Calculated properties

We ran r²SCAN+rVV10 on C<sub>10</sub>H<sub>10</sub>Cl<sub>4</sub>MnN<sub>2</sub> in C2/c and found that its C<sub>V</sub>,m at 50 K is 78 J/(mol K), its C<sub>V</sub>,m at 100 K is 154 J/(mol K), its C<sub>V</sub>,m at 200 K is 227 J/(mol K), its C<sub>V</sub>,m at 298 K is 292 J/(mol K), its C<sub>V</sub>,m at 600 K is 440 J/(mol K) and its C<sub>V</sub>,m at 1000 K is 540 J/(mol K). When In<sub>2</sub>CrF<sub>5</sub> (indium chromium fluoride) in P-1 is calculated with r²SCAN+U+rVV10, the C<sub>V</sub>,m at 50 K is 57.6 J/(mol K), the C<sub>V</sub>,m at 100 K is 105.6 J/(mol K), the C<sub>V</sub>,m at 200 K is 154.4 J/(mol K), the C<sub>V</sub>,m at 298 K is 175.2 J/(mol K), the C<sub>V</sub>,m at 600 K is 192.8 J/(mol K) and the C<sub>V</sub>,m at 1000 K is 196.8 J/(mol K). When Ag<sub>2</sub>BeGeSe<sub>4</sub> in I-4 is calculated with r²SCAN, the C<sub>V</sub>,m at 50 K is 76.0 J/(mol K), the C<sub>V</sub>,m at 100 K is 128.8 J/(mol K), the C<sub>V</sub>,m at 200 K is 169.6 J/(mol K), the C<sub>V</sub>,m at 298 K is 184.0 J/(mol K), the C<sub>V</sub>,m at 600 K is 195.2 J/(mol K) and the C<sub>V</sub>,m at 1000 K is 197.6 J/(mol K). When CaRhRuO<sub>6</sub> (calcium rhodium ruthenium oxide) in P-31c is calculated with r²SCAN, the C<sub>V</sub>,m at 50 K is 25.2 J/(mol K), the C<sub>V</sub>,m at 100 K is 68.4 J/(mol K), the C<sub>V</sub>,m at 200 K is 135.9 J/(mol K), the C<sub>V</sub>,m at 298 K is 172.8 J/(mol K), the C<sub>V</sub>,m at 600 K is 208.8 J/(mol K) and the C<sub>V</sub>,m at 1000 K is 218.7 J/(mol K). When YPS<sub>4</sub> (yttrium thiophosphate) in P-1 is calculated with r²SCAN+rVV10, the C<sub>V</sub>,m at 50 K is 30.6 J/(mol K), the C<sub>V</sub>,m at 100 K is 69.6 J/(mol K), the C<sub>V</sub>,m at 200 K is 110.4 J/(mol K), the C<sub>V</sub>,m at 298 K is 127.8 J/(mol K), the C<sub>V</sub>,m at 600 K is 143.4 J/(mol K) and the C<sub>V</sub>,m at 1000 K is 147.0 J/(mol K). We ran r²SCAN on ordered Ge<sub>0.125</sub>Si<sub>0.875</sub>O<sub>2</sub> in P3<sub>1</sub>21 and found that its C<sub>V</sub>,m at 50 K is 6.3 J/(mol K), its C<sub>V</sub>,m at 100 K is 16.5 J/(mol K), its C<sub>V</sub>,m at 200 K is 33.6 J/(mol K), its C<sub>V</sub>,m at 298 K is 45.0 J/(mol K), its C<sub>V</sub>,m at 600 K is 62.7 J/(mol K) and its C<sub>V</sub>,m at 1000 K is 69.9 J/(mol K). We ran r²SCAN on RhSb3 in Im-3 and found that its C<sub>V</sub>,m at 50 K is 31.2 J/(mol K), its C<sub>V</sub>,m at 100 K is 68.0 J/(mol K), its C<sub>V</sub>,m at 200 K is 89.6 J/(mol K), its C<sub>V</sub>,m at 298 K is 95.2 J/(mol K), its C<sub>V</sub>,m at 600 K is 98.4 J/(mol K) and its C<sub>V</sub>,m at 1000 K is 99.2 J/(mol K). We ran r²SCAN on RbPt2S3 in R-3m and found that its C<sub>V</sub>,m at 50 K is 46.8 J/(mol K), its C<sub>V</sub>,m at 100 K is 81.6 J/(mol K), its C<sub>V</sub>,m at 200 K is 121.2 J/(mol K), its C<sub>V</sub>,m at 298 K is 135.6 J/(mol K), its C<sub>V</sub>,m at 600 K is 145.8 J/(mol K) and its C<sub>V</sub>,m at 1000 K is 148.2 J/(mol K). We ran r²SCAN+rVV10 on F<sub>3</sub>OSb in P-1 and found that its C<sub>V</sub>,m at 50 K is 21.5 J/(mol K), its C<sub>V</sub>,m at 100 K is 46.5 J/(mol K), its C<sub>V</sub>,m at 200 K is 79.0 J/(mol K), its C<sub>V</sub>,m at 298 K is 96.5 J/(mol K), its C<sub>V</sub>,m at 600 K is 115.5 J/(mol K) and its C<sub>V</sub>,m at 1000 K is 121.0 J/(mol K). When Ca<sub>3</sub>Ge<sub>5</sub>O<sub>14</sub>Zn in P321 is calculated with r²SCAN, the C<sub>V</sub>,m at 50 K is 71 J/(mol K), the C<sub>V</sub>,m at 100 K is 191 J/(mol K), the C<sub>V</sub>,m at 200 K is 343 J/(mol K), the C<sub>V</sub>,m at 298 K is 428 J/(mol K), the C<sub>V</sub>,m at 600 K is 524 J/(mol K) and the C<sub>V</sub>,m at 1000 K is 554 J/(mol K). We ran r²SCAN on CaIr<sub>2</sub>Ge<sub>2</sub> (calcium iridium germanide) in I4/mmm and found that its C<sub>V</sub>,m at 50 K is 34.5 J/(mol K), its C<sub>V</sub>,m at 100 K is 78.0 J/(mol K), its C<sub>V</sub>,m at 200 K is 109.0 J/(mol K), its C<sub>V</sub>,m at 298 K is 117.0 J/(mol K), its C<sub>V</sub>,m at 600 K is 123.0 J/(mol K) and its C<sub>V</sub>,m at 1000 K is 124.0 J/(mol K). When P2S3 in Pmn21 is calculated with r²SCAN+rVV10, the C<sub>V</sub>,m at 50 K is 25.5 J/(mol K), the C<sub>V</sub>,m at 100 K is 53.5 J/(mol K), the C<sub>V</sub>,m at 200 K is 89.5 J/(mol K), the C<sub>V</sub>,m at 298 K is 105.5 J/(mol K), the C<sub>V</sub>,m at 600 K is 119.5 J/(mol K) and the C<sub>V</sub>,m at 1000 K is 122.5 J/(mol K). We ran r²SCAN+rVV10 on MoSe<sub>2</sub>Te<sub>2</sub>W in P-6m2 and found that its C<sub>V</sub>,m at 50 K is 39.6 J/(mol K), its C<sub>V</sub>,m at 100 K is 91.2 J/(mol K), its C<sub>V</sub>,m at 200 K is 129.6 J/(mol K), its C<sub>V</sub>,m at 298 K is 140.4 J/(mol K), its C<sub>V</sub>,m at 600 K is 147.0 J/(mol K) and its C<sub>V</sub>,m at 1000 K is 148.8 J/(mol K). We ran r²SCAN on F<sub>5</sub>RbSe in Pnma and found that its C<sub>V</sub>,m at 50 K is 53.9 J/(mol K), its C<sub>V</sub>,m at 100 K is 87.5 J/(mol K), its C<sub>V</sub>,m at 200 K is 129.5 J/(mol K), its C<sub>V</sub>,m at 298 K is 149.1 J/(mol K), its C<sub>V</sub>,m at 600 K is 167.3 J/(mol K) and its C<sub>V</sub>,m at 1000 K is 171.5 J/(mol K). When Ge3AsP2 in C2/m is calculated with r²SCAN+rVV10, the C<sub>V</sub>,m at 50 K is 33.0 J/(mol K), the C<sub>V</sub>,m at 100 K is 74.4 J/(mol K), the C<sub>V</sub>,m at 200 K is 118.8 J/(mol K), the C<sub>V</sub>,m at 298 K is 133.8 J/(mol K), the C<sub>V</sub>,m at 600 K is 145.2 J/(mol K) and the C<sub>V</sub>,m at 1000 K is 148.2 J/(mol K). We ran r²SCAN on K2NiF4-type calcium orthosilicate (Ca2SiO4) and found that its C<sub>V</sub>,m at 50 K is 7.7 J/(mol K), its C<sub>V</sub>,m at 100 K is 39.9 J/(mol K), its C<sub>V</sub>,m at 200 K is 95.9 J/(mol K), its C<sub>V</sub>,m at 298 K is 126.7 J/(mol K), its C<sub>V</sub>,m at 600 K is 159.6 J/(mol K) and its C<sub>V</sub>,m at 1000 K is 168.7 J/(mol K). Experimentally, Ca2SiO4 (phase not stated) has a heat capacity of 30.69 cal/(mol K) (298 K). When Sn<sub>5</sub>S<sub>6</sub> (tin sulfide) in C2/m is calculated with r²SCAN+rVV10, the C<sub>V</sub>,m at 50 K is 113 J/(mol K), the C<sub>V</sub>,m at 100 K is 205 J/(mol K), the C<sub>V</sub>,m at 200 K is 253 J/(mol K), the C<sub>V</sub>,m at 298 K is 264 J/(mol K), the C<sub>V</sub>,m at 600 K is 272 J/(mol K) and the C<sub>V</sub>,m at 1000 K is 274 J/(mol K). We ran r²SCAN on Th<sub>3</sub>P<sub>4</sub> (trithorium tetraphosphide) in I-43d and found that its C<sub>V</sub>,m at 50 K is 48.3 J/(mol K), its C<sub>V</sub>,m at 100 K is 102.9 J/(mol K), its C<sub>V</sub>,m at 200 K is 149.1 J/(mol K), its C<sub>V</sub>,m at 298 K is 162.4 J/(mol K), its C<sub>V</sub>,m at 600 K is 171.5 J/(mol K) and its C<sub>V</sub>,m at 1000 K is 173.6 J/(mol K). We ran r²SCAN+rVV10 on chalcopyrite In<sub>0.5</sub>Al<sub>0.5</sub>As and found that its C<sub>V</sub>,m at 50 K is 14.2 J/(mol K), its C<sub>V</sub>,m at 100 K is 28.4 J/(mol K), its C<sub>V</sub>,m at 200 K is 41.4 J/(mol K), its C<sub>V</sub>,m at 298 K is 45.6 J/(mol K), its C<sub>V</sub>,m at 600 K is 48.8 J/(mol K) and its C<sub>V</sub>,m at 1000 K is 49.4 J/(mol K). When Ca3Si2P4 in P21/c is calculated with r²SCAN, the C<sub>V</sub>,m at 50 K is 32.4 J/(mol K), the C<sub>V</sub>,m at 100 K is 100.8 J/(mol K), the C<sub>V</sub>,m at 200 K is 171.0 J/(mol K), the C<sub>V</sub>,m at 298 K is 196.2 J/(mol K), the C<sub>V</sub>,m at 600 K is 216.9 J/(mol K) and the C<sub>V</sub>,m at 1000 K is 221.4 J/(mol K). We ran r²SCAN on YZrO<sub>3</sub> (yttrium zirconium oxide) in C2 and found that its C<sub>V</sub>,m at 50 K is 12.5 J/(mol K), its C<sub>V</sub>,m at 100 K is 39.5 J/(mol K), its C<sub>V</sub>,m at 200 K is 80.5 J/(mol K), its C<sub>V</sub>,m at 298 K is 100.0 J/(mol K), its C<sub>V</sub>,m at 600 K is 117.5 J/(mol K) and its C<sub>V</sub>,m at 1000 K is 122.0 J/(mol K). When Sr<sub>5</sub>Ir<sub>3</sub>O<sub>12</sub> (strontium iridium oxide) in P-62m is calculated with r²SCAN, the C<sub>V</sub>,m at 50 K is 70 J/(mol K), the C<sub>V</sub>,m at 100 K is 174 J/(mol K), the C<sub>V</sub>,m at 200 K is 324 J/(mol K), the C<sub>V</sub>,m at 298 K is 400 J/(mol K), the C<sub>V</sub>,m at 600 K is 470 J/(mol K) and the C<sub>V</sub>,m at 1000 K is 488 J/(mol K). We ran r²SCAN+rVV10 on GeMnSe<sub>4</sub> in P2/m and found that its C<sub>V</sub>,m at 50 K is 45.0 J/(mol K), its C<sub>V</sub>,m at 100 K is 99.0 J/(mol K), its C<sub>V</sub>,m at 200 K is 133.2 J/(mol K), its C<sub>V</sub>,m at 298 K is 141.6 J/(mol K), its C<sub>V</sub>,m at 600 K is 147.6 J/(mol K) and its C<sub>V</sub>,m at 1000 K is 148.8 J/(mol K). When diindium pentatelluride(I) (In2Te5) is calculated with r²SCAN+rVV10, the C<sub>V</sub>,m at 50 K is 97.3 J/(mol K), the C<sub>V</sub>,m at 100 K is 144.2 J/(mol K), the C<sub>V</sub>,m at 200 K is 165.9 J/(mol K), the C<sub>V</sub>,m at 298 K is 170.8 J/(mol K), the C<sub>V</sub>,m at 600 K is 173.6 J/(mol K) and the C<sub>V</sub>,m at 1000 K is 174.3 J/(mol K). We ran r²SCAN+U on NiIrF<sub>6</sub> (nickel iridium fluoride) in R-3 and found that its C<sub>V</sub>,m at 50 K is 28.8 J/(mol K), its C<sub>V</sub>,m at 100 K is 76.0 J/(mol K), its C<sub>V</sub>,m at 200 K is 136.0 J/(mol K), its C<sub>V</sub>,m at 298 K is 163.2 J/(mol K), its C<sub>V</sub>,m at 600 K is 188.8 J/(mol K) and its C<sub>V</sub>,m at 1000 K is 195.2 J/(mol K). We ran r²SCAN on Ir<sub>3</sub>Si<sub>2</sub> (iridium silicide) in P-3m1 and found that its C<sub>V</sub>,m at 50 K is 27.5 J/(mol K), its C<sub>V</sub>,m at 100 K is 63.0 J/(mol K), its C<sub>V</sub>,m at 200 K is 98.0 J/(mol K), its C<sub>V</sub>,m at 298 K is 110.5 J/(mol K), its C<sub>V</sub>,m at 600 K is 121.0 J/(mol K) and its C<sub>V</sub>,m at 1000 K is 123.5 J/(mol K). When CaFe2O4 in Cmcm is calculated with r²SCAN+U, the C<sub>V</sub>,m at 50 K is 12.6 J/(mol K), the C<sub>V</sub>,m at 100 K is 49.7 J/(mol K), the C<sub>V</sub>,m at 200 K is 109.9 J/(mol K), the C<sub>V</sub>,m at 298 K is 137.9 J/(mol K), the C<sub>V</sub>,m at 600 K is 163.8 J/(mol K) and the C<sub>V</sub>,m at 1000 K is 170.8 J/(mol K). Experimentally, CaFe2O4 (Pnma) has a heat capacity of 150.2 J/(mol K) (298 K). We ran r²SCAN+rVV10 on C<sub>8</sub>H<sub>24</sub>Cl<sub>4</sub>N<sub>2</sub>Pb in Cmc2<sub>1</sub> and found that its C<sub>V</sub>,m at 50 K is 136 J/(mol K), its C<sub>V</sub>,m at 100 K is 226 J/(mol K), its C<sub>V</sub>,m at 200 K is 304 J/(mol K), its C<sub>V</sub>,m at 298 K is 367 J/(mol K), its C<sub>V</sub>,m at 600 K is 558 J/(mol K) and its C<sub>V</sub>,m at 1000 K is 718 J/(mol K). We ran r²SCAN+rVV10 on PtTe (platinum telluride) in R-3m and found that its C<sub>V</sub>,m at 50 K is 21.8 J/(mol K), its C<sub>V</sub>,m at 100 K is 38.2 J/(mol K), its C<sub>V</sub>,m at 200 K is 46.4 J/(mol K), its C<sub>V</sub>,m at 298 K is 48.2 J/(mol K), its C<sub>V</sub>,m at 600 K is 49.4 J/(mol K) and its C<sub>V</sub>,m at 1000 K is 49.8 J/(mol K). When PtTe (C2/m) is measured, the heat capacity is 11.93 cal/(mol K) (298 K). We ran r²SCAN on Sr<sub>2</sub>TmTaO<sub>6</sub> (strontium thulium tantalum oxide) in P2<sub>1</sub>/c and found that its C<sub>V</sub>,m at 50 K is 44 J/(mol K), its C<sub>V</sub>,m at 100 K is 104 J/(mol K), its C<sub>V</sub>,m at 200 K is 172 J/(mol K), its C<sub>V</sub>,m at 298 K is 204 J/(mol K), its C<sub>V</sub>,m at 600 K is 235 J/(mol K) and its C<sub>V</sub>,m at 1000 K is 244 J/(mol K). When FIrS in R3m is calculated with r²SCAN+rVV10, the C<sub>V</sub>,m at 50 K is 12.6 J/(mol K), the C<sub>V</sub>,m at 100 K is 30.6 J/(mol K), the C<sub>V</sub>,m at 200 K is 54.3 J/(mol K), the C<sub>V</sub>,m at 298 K is 63.9 J/(mol K), the C<sub>V</sub>,m at 600 K is 71.7 J/(mol K) and the C<sub>V</sub>,m at 1000 K is 73.8 J/(mol K). When Ge<sub>2</sub>OS<sub>6</sub>Sr<sub>2</sub>Zn in P-42<sub>1</sub>m is calculated with r²SCAN, the C<sub>V</sub>,m at 50 K is 74 J/(mol K), the C<sub>V</sub>,m at 100 K is 156 J/(mol K), the C<sub>V</sub>,m at 200 K is 235 J/(mol K), the C<sub>V</sub>,m at 298 K is 265 J/(mol K), the C<sub>V</sub>,m at 600 K is 289 J/(mol K) and the C<sub>V</sub>,m at 1000 K is 295 J/(mol K).